* HfGeO4 (P-42_1m, #113): DFT-r2SCAN unit cell volume 130.9 Å³, number of formula units Z 2
* AlGeTaO6 (P42nm): DFT-HSE06 unit-cell volume 178.9 Å³, number of atoms in the cell 18, volume per atom 9.936 Å³
* HfSnS2Se2 (P3m1): MACE-MPA-0+D3(BJ) (machine-learned potential) unit-cell volume 140.4 Å³, number of formula units Z 1
* Sc2RuPt (Fm-3m, #225): DFT-HSE06 unit-cell volume (Z = 4) 268.5 Å³
* Cr4N (Fdd2, #43): DFT-r2SCAN volume of the conventional unit cell 413.4 Å³, number of atoms in the cell 40
* NaSmSe2 (R-3m, #166): DFT-PBEsol unit cell volume (hexagonal axes) 312.2 Å³, number of atoms in the cell 12
* tetragonal YNbO4: DFT-PBEsol unit cell volume 291.1 Å³, number of atoms in the cell 24
* MgHg2Pb2S5 (Imm2): DFT-r2SCAN unit cell volume 574.0 Å³, number of atoms in the cell 20
* LuNi4Cd (F-43m): DFT-PBEsol volume of the conventional unit cell 324.5 Å³, number of atoms in the cell 24
* ScCl3 (P6_3/m, #176): r2SCAN+D4 volume of the conventional unit cell 215.9 Å³, number of formula units Z 2
* LiLu2RuO6 (C2/m): DFT-PBEsol unit cell volume 222.3 Å³, number of formula units Z 2, volume per atom 11.12 Å³
* SiGe (R3m): PET-OMat-S (machine-learned potential) conventional cell volume (hexagonal axes) 526.8 Å³, number of formula units Z 12, volume per atom 21.95 Å³
* Rb2PdF3Cl (Amm2): DFT-PBEsol unit cell volume (14 atoms) 310.9 Å³
* NaReH8 (Amm2, #38): DFT-r2SCAN cell volume V (20 atoms) 177.6 Å³
* Pr6N3S4Cl (Pnma, #62): DFT-r2SCAN unit-cell volume (56 atoms) 1296 Å³
* Ge3Sn3N8 (Imm2): optB88-vdW cell volume 348.1 Å³, number of formula units Z 2
* Lu4AlGa3C4 (Cm, #8): PET-MAD-S 1.6 (machine-learned potential) cell volume (24 atoms) 358.2 Å³, volume per atom 14.93 Å³
* Cu3TaPdTe4 (Cm, #8): DFT-r2SCAN unit-cell volume 436.1 Å³, number of atoms in the cell 18
* KGaTe2 (I4/mcm, #140): PET-MAD-S 1.6 (machine-learned potential) cell volume (16 atoms) 516.6 Å³
* HfTi5In6 (Immm, #71): SevenNet-l3i5 (machine-learned potential) conventional cell volume (Z = 2) 472.9 Å³, volume per atom 19.70 Å³
* RbK3Se2 (P-4m2, #115): optPBE-vdW cell volume 238.9 Å³, number of formula units Z 1
* Ag3Hg2In3Te8 (P-4, #81): DFT-r2SCAN unit cell volume (Z = 1) 550.8 Å³
* W2CrMoO12 (Cm, #8): r2SCAN+rVV10 volume of the conventional unit cell (32 atoms) 385.4 Å³
* Sr2GaNbO6 (I4/m, #87): DFT-r2SCAN unit-cell volume 245.2 Å³, number of atoms in the cell 20